First-principles data

| Formula | Symmetry | Method | Remark | Result |
|---|---|---|---|---|
| Ni₂PdPt | P4mm | EAM (force field) | - | unit cell volume (Z = 1) 51.15 Å³ |
| HgTe | F4̄3m | PET-MAD-S 1.6+D3(BJ) (machine-learned potential) | - | unit cell volume (Z = 4) 279.2 Å³ |
| H₂SeSr₂ | P3̄m1 | MACE-MPA-0 (machine-learned potential) | - | unit cell volume (Z = 1) 113.8 Å³; volume per atom 22.76 Å³ |
| Cl₂Po | Fm3̄m | DFT-LDA | - | unit cell volume (12 atoms) 331.0 Å³; volume per atom 27.58 Å³ |
| Heusler InPd₂Zr | - | MACE-MPA-0 (a learned potential that was trained on PBE), at its own relaxed structure and not DFT's | - | unit cell volume (16 atoms) 292.6 Å³ |
| Ba₃O₆W | P1̄ | r2SCAN meta-GGA | - | unit cell volume (20 atoms) 333.6 Å³ |
| CsF₆MnSc | Imma | PBE+U | - | unit cell volume 666.4 Å³; number of formula units Z 4; volume per atom 18.51 Å³ |
| BY | Cmcm | r2SCAN+rVV10 | - | unit cell volume 146.2 Å³; number of atoms in the cell 8; volume per atom 18.28 Å³ |
| MnSi | Pm3̄m | DFT-LDA | - | unit cell volume 20.83 Å³; number of atoms in the cell 2; volume per atom 10.41 Å³ |
| CoPPd | P4/nmm | DFT (PBE) | - | unit cell volume 76.08 Å³; number of atoms in the cell 6 |
| Bi₂NaNbO₆ | Pa3̄ | r2SCAN+U | - | unit cell volume 631.6 Å³; number of atoms in the cell 40; volume per atom 15.79 Å³ |
| Pt3Cu | P4/mmm | DFT (PBEsol) | - | unit cell volume 56.58 Å³; number of formula units Z 1; volume per atom 14.15 Å³ |
| Nb4VS8 | P63/mmc | DFT (PBEsol) | - | unit cell volume 450.0 Å³; number of formula units Z 2; volume per atom 17.31 Å³ |
| Fe₂LiNbP₂ | Pmma | r2SCAN meta-GGA | - | unit cell volume 159.2 Å³; number of atoms in the cell 12; volume per atom 13.27 Å³ |
| H₆MnRb₃ | Fm3̄m | DFT (PBEsol) | - | unit cell volume (40 atoms) 635.7 Å³; volume per atom 15.89 Å³ |
| Ca6La2NiMn3Ge4O24 | R-3 | r2SCAN meta-GGA | - | unit cell volume (hexagonal axes, 120 atoms) 1284 Å³ |
| Ni₄Ru | Immm | SevenNet-0 (machine-learned potential) | - | unit cell volume (Z = 2) 114.5 Å³ |
| WNi2Si3 | Pmc21 | DFT (PBEsol) | - | unit cell volume (Z = 2) 152.4 Å³ |
| CaMn2O4 | Pbcm | HSE06 hybrid DFT | - | unit cell volume 306.0 Å³; number of atoms in the cell 28 |
| As₂Cl₂Co₂Ni | Cm | DFT (PBEsol) | - | unit cell volume (28 atoms) 438.4 Å³ |
| Mn2Ir | I4/mmm | r2SCAN meta-GGA | - | unit cell volume 84.78 Å³; number of atoms in the cell 6 |
| CuNiPdSn₂ | P3m1 | optB86b-vdW | - | unit cell volume (5 atoms) 87.21 Å³; volume per atom 17.44 Å³ |
| Cs2GeBr4 | I4/mmm | MS0 | - | unit cell volume (Z = 2) 555.4 Å³ |
| H₂KRb | R3̄m | r2SCAN meta-GGA | - | unit cell volume (hexagonal axes) 297.6 Å³; number of atoms in the cell 12 |
| Ir₈S₇Te₅ | P1 | DFT (PBEsol) | - | unit cell volume 370.0 Å³; number of formula units Z 1 |
| MgS₂Zn | Pna2₁ | r2SCAN+D4 | - | unit cell volume 334.5 Å³; number of formula units Z 4 |
| B₂BeIr₅Mg₂ | P4/mbm | r2SCAN meta-GGA | - | unit cell volume 244.0 Å³; number of atoms in the cell 20; volume per atom 12.20 Å³ |
| ZnIrF6 | R-3 | r2SCAN meta-GGA | - | unit cell volume (hexagonal axes, 24 atoms) 298.3 Å³; volume per atom 12.43 Å³ |
| GaMnOsPt | F4̄3m | DFT (PBE) | not the ground state | unit cell volume (Z = 4) 229.1 Å³ |
| Ag2Pd3Zn | P4/mmm | DFT (PBEsol) | - | unit cell volume 89.58 Å³; number of atoms in the cell 6 |
| Rb₄SSe | R3̄m | DFT (PBEsol) | - | unit cell volume (hexagonal axes) 714.8 Å³; number of formula units Z 3; volume per atom 39.71 Å³ |
| HfMoTi₂ | Immm | r2SCAN meta-GGA | - | unit cell volume (Z = 2) 143.5 Å³ |